{"compound": "Co2F7", "space_group": "No. 1", "method": "r²SCAN+U", "remark": "the magnetic order is undecided", "magnetic moment [μB/formula unit]": 5.00}
{"compound": "AgTi2S4", "space_group": "No. 15", "method": "DFT-r2SCAN", "magnetic moment [μB/formula unit]": 0.00}
{"compound": "CoPd5Cu4", "space_group": "No. 123", "method": "DFT-r2SCAN", "magnetic moment [μB/formula unit]": 2.79}
{"compound": "AlSiS4", "space_group": "No. 12", "method": "DFT-r2SCAN", "magnetic moment [μB/formula unit]": 0.00}
{"compound": "Gd2ReO5", "space_group": "P4/n", "method": "DFT-r2SCAN", "magnetic moment [μB/formula unit]": 0.00}
{"compound": "SrPtMnGe2", "space_group": "No. 119", "method": "SCAN", "remark": "another spin order may be lower", "magnetic moment [μB/formula unit]": 3.49}
{"compound": "Sr3Ir2O9", "space_group": "No. 167", "method": "DFT-r2SCAN", "magnetic moment [μB/formula unit]": 0.00}
{"compound": "CsMnBiCl6", "space_group": "No. 149", "method": "r²SCAN0", "magnetic moment [μB/formula unit]": 5.00}
{"compound": "Ni2MoS5", "space_group": "P3m1", "method": "r²SCAN+rVV10", "magnetic moment [μB/formula unit]": 0.15}
{"compound": "Ce7Ti4O6Se12", "space_group": "No. 8", "method": "DFT-r2SCAN", "remark": "the magnetic order is undecided", "magnetic moment [μB/formula unit]": 0.40}
{"compound": "YbP", "space_group": "Fm-3m", "method": "DFT-HSE06", "magnetic moment [μB/formula unit]": 0.77}
{"compound": "Y2AsBr2", "space_group": "No. 166", "method": "DFT (LDA)", "magnetic moment [μB/formula unit]": 0.00}
{"compound": "Tl3TaO4", "space_group": "No. 44", "method": "r²SCANh", "magnetic moment [μB/formula unit]": 0.00}
{"compound": "Na2CaTiS4", "space_group": "No. 5", "method": "r²SCAN+rVV10", "magnetic moment [μB/formula unit]": 0.00}
{"compound": "MnCoP", "space_group": "No. 62", "method": "DFT-PBEsol", "magnetic moment [μB/formula unit]": 2.88}
{"compound": "MnAu5", "space_group": "No. 38", "method": "DFT-r2SCAN", "magnetic moment [μB/formula unit]": 0.00}